First-principles data

GeS2 (I-42d, #122), V_Ge defect, in the growth limit that most favours this defect by r2SCAN with HSE06 band edges (remark: further charges may be stable) → formation energy E_f of the defect with charge -4 for a Fermi level at the top of the valence band 14.29 eV
Ca2CoF6 (P2_1/c, #14) by DFT-HSE06 → magnitude of the largest Co magnetic moment within atomic spheres 2.62 μB
Hf3Rh2CuGaAl2 (Amm2, #38), (010) surface plane, film 18.5 angstroms in thickness by DFT-HSE06 → calculated electronic band gap 0.00 eV
Ag2PbHgSe3S (Cm, #8), (111) surface plane by r2SCAN+rVV10 → surface energy per unit area 0.39 J m⁻²
perovskite BaSnO3, Cl_O defect by r2SCAN with HSE06 band edges (remark: further charges may be stable) → (1+/0) donor level above the valence band 2.50 eV, (1+/0) donor level below the conduction band 0.01 eV
TaNbInC (P-3m1) by OFR2 → E_form -0.50 eV per atom
SrCrSi4O10 (P4/ncc, #130) by r2SCAN+U → Néel transition temperature 0.77 K, magnetic transition temperature (MFA) 1.0 K, paramagnetic Curie temperature θp -1.4 K, magnon bandwidth 0.15 meV, maximum spin-wave velocity 0.086 km/s, min. magnon speed 0.07 km/s
Sr2Cr3O8 (P-1, #2), (010) surface plane, O termination above O and Sr by r2SCAN+U → outward relaxation of surface O atoms relative to the slab center -0.32 angstrom